Simulation summary

triclinic indium gallium chloride In2GaCl3 in P-1 by r2SCAN+rVV10 => mean Bader charge (In) 0.75 e, mean Bader charge (Ga) 0.69 e, mean Bader charge (Cl) -0.73 e
tetragonal intermetallic Sr2Pd3AgSn4 in P-4m2 by r2SCAN => mean Bader charge (Sr) 1.42 e, mean Bader charge (Pd) -0.91 e, mean Bader charge (Ag) -0.48 e, mean Bader charge (Sn) 0.09 e